Calculated properties

DFT-r2SCAN gives NbKS4 in C2/c, #15 a r2SCAN Eg w/o SOC of 0.97 eV.

DFT-r2SCAN gives Y2CaSe4 in Imma, #74 a r2SCAN Eg w/o SOC of 1.43 eV.